When MoPd3 in I4/mmm is calculated with r2SCAN meta-GGA, the unit-cell volume (8 atoms) is 118.5 Å³ and the volume per atom is 14.81 Å³.
We ran r2SCAN+U on Ba6Co5NbO17 in P-42m and found that its unit-cell volume is 393.0 Å³ and its number of atoms in the cell is 29.
When Eu4Sb2O in I4/mmm is calculated with SevenNet-l3i5 (machine-learned potential), the unit-cell volume is 403.1 Å³ and the number of formula units Z is 2.
When In3AlP3Sb in R3m is calculated with PET-OMAD-S (machine-learned potential), the unit-cell volume (hexagonal axes) is 626.2 Å³ and the number of atoms in the cell is 24.
We ran B3LYP on LiBa4Ga5Se12 in P-421c and found that its unit-cell volume (44 atoms) is 1305 Å³ and its volume per atom is 29.67 Å³.
When MnFe6Pt in Pmm2 is calculated with DFT (PBEsol), the unit-cell volume is 93.70 Å³ and the number of atoms in the cell is 8.
We ran DFT (PBEsol) on AlB12C2 in R-3m and found that its unit-cell volume (hexagonal axes) is 344.9 Å³ and its number of atoms in the cell is 45.
When Ba15SrBi8Al8O48 in F-43m is calculated with r2SCAN meta-GGA, the unit-cell volume is 4278 Å³, the number of atoms in the cell is 320 and the volume per atom is 13.37 Å³.